Computed values

hexagonal LaCaNi<sub>4</sub>In<sub>2</sub> [P-6m2]
functional: GGA-PBEsol
electrical resistivity at 300 K: 21 μΩ·cm

Y2FeCo3 [P63/mmc]
functional: r²SCAN
relative change in magnetic moment per unit volumetric strain, (dM/M)/(dV/V): 0.90
B: 106 GPa

rhombohedral MnZrO<sub>3</sub> [R3c]
functional: r2SCAN+U
band gap pressure coefficient: -14.8 meV/GPa
calculated hydrostatic deformation potential of the gap (dE_g/dlnV): 2.57 eV
calculated hydrostatic deformation potential of the lowest direct gap (dE/d ln V): 2.53 eV
relative change in magnetic moment per unit volumetric strain, (dM/M)/(dV/V): 0.11
B: 174 GPa

Sr<sub>0.5</sub>Pb<sub>0.5</sub>Sn<sub>0.5</sub>Ti<sub>0.5</sub>O<sub>3</sub>/PbTiO<sub>3</sub> heterostructure, pseudomorphic on PbTiO<sub>3</sub>(001)
functional: a dielectric-dependent hybrid + SOC
E<sub>v</sub>(Sr<sub>0.5</sub>Pb<sub>0.5</sub>Sn<sub>0.5</sub>Ti<sub>0.5</sub>O<sub>3</sub>) - E<sub>v</sub>(PbTiO<sub>3</sub>): -0.289 eV
calculated band gap of Sr<sub>0.5</sub>Pb<sub>0.5</sub>Sn<sub>0.5</sub>Ti<sub>0.5</sub>O<sub>3</sub>: 3.807 eV
calculated band gap of PbTiO<sub>3</sub>: 2.467 eV